DFT results

compound & symmetry & method & result \\
\hline
ZrNiPb & F-43m & HSE06 hybrid DFT & calculated least direct gap 1.23 eV; calculated band gap with spin-orbit coupling 0.40 eV; calculated least direct gap with spin-orbit coupling 0.85 eV \\
Ni6SnY12 & Im-3 & r2SCAN meta-GGA & formation energy -0.38 eV per atom \\